Calculated properties

Formula, Symmetry, Functional, Shear modulus of elasticity [GPa], Young's modulus [GPa], Poisson's ratio (μ), Theoretical density [g cm⁻³], Bulk modulus [GPa], AU
ScTiRh, "P4/nmm, tetragonal", r2SCAN meta-GGA, 60.5, 156, 0.29, 6.33, 122, 0.12
Ba3Si2B6O16, "P-1, triclinic", r2SCAN meta-GGA, 50.6, 127, 0.26, 4.22, 84.5, 1.1
RhZr3S6, "R-3, rhombohedral", r2SCAN meta-GGA, 47.3, 117, 0.24, 4.76, 73.5, 0.13
Na2HPO4·H2O, "P-1, triclinic", r2SCAN meta-GGA, 22.4, 57.5, 0.28, 2.42, 43.2, 0.42